Calculated properties

We ran DFT (r2SCAN) on AlNiZr (P-62m) and found that its percentage change in lattice constant a for a volume change of 1% is 0.33 and its percent change in lattice parameter c per 1% change in volume is 0.34.
When Mg3FeAl9Si5 (P-62m) is calculated with DFT (r2SCAN), the percentage change in lattice constant a for a volume change of 1% is 0.31 and the percent change in lattice parameter c per 1% change in volume is 0.38.
We ran DFT (r2SCAN) on lead zirconate (Amm2) and found that its percentage change in lattice constant a for a volume change of 1% is 0.27, its percent change in lattice parameter b per 1% change in volume is 0.25 and its percent change in lattice parameter c per 1% change in volume is 0.48.
We ran DFT (r2SCAN) on Au2ZnF8 (P2_1/c) and found that its percentage change in lattice constant a for a volume change of 1% is 0.15, its percent change in lattice parameter b per 1% change in volume is 0.54 and its percent change in lattice parameter c per 1% change in volume is 0.30.
We ran DFT (r2SCAN) on Au3SnP7 (P21/m) and found that its percentage change in lattice constant a for a volume change of 1% is 0.32, its percent change in lattice parameter b per 1% change in volume is 0.39 and its percent change in lattice parameter c per 1% change in volume is 0.30.